First-principles data

Formula, Symmetry, System, expt., Theory, Remark, Result
KInThBr6, P-31c, -, -, r2SCAN+rVV10, -, number of 3p electrons per potassium atom in filled states 6.0; mean energy of the filled potassium 3p states measured from the valence band edge -12.79 eV; number of 5s electrons per indium atom in filled states 2.0; mean energy of the filled indium 5s states measured from the valence band edge -1.83 eV; number of 5p electrons per indium atom in filled states 0.8; number of 6d electrons per thorium atom in filled states 2.1
LaMgIn6, P4/mmm, -, -, DFT-r2SCAN, -, interband part of Im ε(ω) at a photon energy of 0.5 eV 120; interband part of Im ε(ω) at a photon energy of 0.75 eV 92; interband part of Im ε(ω) at a photon energy of 1 eV 67; interband part of Im ε(ω) at a photon energy of 1.25 eV 56; interband part of Im ε(ω) at a photon energy of 1.5 eV 37; interband part of Im ε(ω) at a photon energy of 2 eV 18
Gd2Si0.125Ge0.875O5, P21/c, substitutionally disordered alloy, -, DFT-r2SCAN, -, mean separation between nearest-neighbor silicon and oxygen atoms 1.64 Å; mean separation between nearest-neighbor germanium and oxygen atoms 1.76 Å
NaAu(CN3S2)2·3H2O, P-1, -, -, r2SCAN+rVV10 shifted to the HSE06 gap, -, refractive index in the long-wavelength limit 1.99; ε_∞ 3.97; real refractive index (589 nm) 2.09; birefringence in the long-wavelength limit 0.338; refractive-index anisotropy at 589 nm 0.407; Abbe's number 12
hexagonal ZrB2(0001)/tetragonal Bi2OS2(001) interface, -, -, -, r2SCAN+rVV10, -, shortest interfacial contact distance 2.52 Å
BaAs2O6, C2/c, "nitrogen substituting for oxygen, 8f position, fractional coordinates 0.18, 0.38, 0.04, synthesis conditions most favouring the defect", -, r2SCAN with HSE06 band edges, -, energy of defect formation with the Fermi level at the gap centre 3.80 eV
amorphous In0.79Mg0.21O1.4, -, -, -, r2SCAN+rVV10, a learned potential made the glass, specific heat capacity in the harmonic approximation at 100 K 0.173 kJ/(kg K); specific heat capacity in the harmonic approximation at 150 K 0.257 kJ/(kg K); specific heat capacity in the harmonic approximation at 200 K 0.321 kJ/(kg K); specific heat capacity in the harmonic approximation at 250 K 0.368 kJ/(kg K); specific heat capacity in the harmonic approximation at room temperature 0.400 kJ/(kg K); specific heat capacity in the harmonic approximation at 400 K 0.440 kJ/(kg K)
Hf3ZrC2, R-3m, -, -, r2SCAN+rVV10, -, calculated density 10.98 g/cm3; formation energy with respect to competing phases 46 meV per atom; E_coh per atom 7.66 eV/atom; DOS at the Fermi level 0.54 per eV per atom
Sr2TiMoO6, Pmmm, -, -, r2SCAN+U, -, avg. Bader charge (Sr) 1.64 e; avg. Bader charge (Ti) 2.36 e; avg. Bader charge (Mo) 2.34 e; avg. Bader charge (O) -1.33 e
CePO4, P6222, at 600 K, -, r2SCAN+U, -, κ_L along a in a single 100 nm grain 1.5 W/mK; phonon thermal conductivity in the b direction inside one 100 nm grain 1.5 W/mK; κ_L ∥ c (within one 100 nm grain) 2.4 W/mK
La6Ir3Te, P21/m, -, -, DFT-r2SCAN, -, La 5d contribution to N(E_F) in states per eV per La atom 0.72; La 4f contribution to N(E_F) in states per eV per La atom 0.068; Ir 5d contribution to N(E_F) in states per eV per Ir atom 0.099; Te 5s contribution to N(E_F) in states per eV per Te atom 0.015; Te 5p contribution to N(E_F) in states per eV per Te atom 0.078
CuV(PO4)2, P21/m, -, -, DFT-r2SCAN, -, conduction-band effective mass 5.80 m_e
Sr4SnN4, P-1, -, -, DFT-r2SCAN, -, m*_DOS (electrons) 0.27 m_e; conduction-band effective DOS at room temperature 3.5e+18 cm^-3; CB1–CB2 separation 1.56 eV; effective mass of holes 1.8 m_e; valence-band density-of-states effective mass 2.0 m_e; effective density of states in the valence band at room temperature 7.1e+19 cm^-3
Na2Sr3CeS6, C2/m, -, -, DFT-HSE06, -, calculated E_gap 2.40 eV
Y6ZnSe2S3, C2/m, -, -, DFT-r2SCAN, -, interband part of Im ε(ω) at a photon energy of 3 eV 4.4; interband part of Im ε(ω) at a photon energy of 5 eV 4.4
BaGa4Te7, Pmn21, -, -, r2SCAN+rVV10, -, mean Bader atomic volume of barium 32.4 Å³; mean Bader atomic volume of gallium 17.5 Å³; mean Bader atomic volume of tellurium 41.6 Å³
MgPd3B, Pm-3m, -, -, DFT-r2SCAN, -, volume per atom 14.4 Å³ per atom
BaAgPuSe3, Cmcm, -, -, DFT-HSE06, -, calculated lowest direct bandgap 1.76 eV
RbCaPuBr6, P-31c, -, -, r2SCAN+rVV10, -, energy above hull (E_hull) 35 meV per atom; E_coh per atom 3.80 eV/atom; calculated density 4.11 g/cm3; E_form (SOC) -2.048 eV/atom
Cs2CaPu3O12, P-1, -, -, r2SCAN+U, -, calculated lowest direct bandgap 1.33 eV; calculated SOC-corrected band gap 1.07 eV
RuCu5, C2/m, -, -, r2SCAN+D3(BJ), -, electronic DOS in a window of about ±0.4 eV centered on the Fermi energy 0.485 states/eV per atom
Y4CuGa, C2/c, -, -, DFT-r2SCAN, -, mean Bader atomic volume of yttrium 22.8 Å³; mean Bader atomic volume of copper 30.0 Å³; mean Bader atomic volume of gallium 39.3 Å³
Zr12AuAl3, P4/mmm, -, -, DFT-r2SCAN, -, unscreened free-carrier plasma energy ħω_p 3.12 eV; minimum Drude plasma frequency over polarization directions 2.92 eV; lowest plasmon energy 15.95 eV; LSPR quality factor −ε′/ε″ (λ = 633 nm) 0.19; solar-weighted absorptance of an optically thick sample 37 %; daylight transmission at 10 nm thickness 21 %
Ag6Au3In2, C2/m, -, -, DFT-r2SCAN, "metallic, and in good metals electrons carry most of the heat", Pugh's ratio B/G 4.49; longitudinal acoustic velocity 3.38 km/s; transverse wave speed c_T 1.40 km/s; average sound speed v_avg 1.58 km/s; Debye temperature θ_D 180 K; minimum lattice thermal conductivity 0.50 W/mK
C10H14Cl2N10O, P2/c, -, -, r2SCAN+rVV10 shifted to the HSE06 gap, -, direct absorption onset at α = 1 μm⁻¹ 4.45 eV; calculated E_onset − E_g 0.00 eV; direct absorption onset at α = 10 μm⁻¹ 4.46 eV; direct optical absorption coefficient α at λ = 589 nm 0.00 per μm; ideal solar cell efficiency for a 0.5 μm thick absorber with direct absorption only 0.0 %
Zr2TiGa, P4/mmm, -, -, DFT-r2SCAN, -, number of 4d electrons per zirconium atom in filled states 3.1; DOS-weighted average of E − E_F over occupied Zr 4d states -1.59 eV; number of 3d electrons per titanium atom in filled states 2.8; DOS-weighted average of E − E_F over occupied Ti 3d states -1.28 eV; number of 4s electrons per gallium atom in filled states 1.2; DOS-weighted average of E − E_F over occupied Ga 4s states -6.70 eV
MgRuGa2, P21/c, -, -, DFT-r2SCAN, -, "resistivity × MFP, worst axis 64.0 ×10⁻¹⁶ Ω m²"
Na4Y3MoO8, R-3m, -, -, r2SCAN+U, -, Weiss temperature θ_W -13 K
YAgSe2, C2/m, +0.5% biaxial strain in the (010) plane, "unstrained YAgSe2 (orthorhombic, AgErSe2 type, P212121): density = 5.79 g/cm³ (X-ray density)", DFT-r2SCAN, -, a 15.65 Å; b 4.177 Å; c-axis lattice parameter 7.254 Å; calculated density 5.574 g/cm3; average nearest-neighbor distance 2.705 Å; shortest Y nearest-neighbour distance 2.867 Å
VRu3, Pm-3m, -, -, optB88-vdW, -, formation energy -0.09 eV/atom
TiZn5, P2/m, -, -, vdW-DF3-opt1, -, volume per atom 14.2 Å³ per atom
CuAsS, R-3m, -, -, r2SCAN+rVV10, -, g(E_F) 0.66 per eV per atom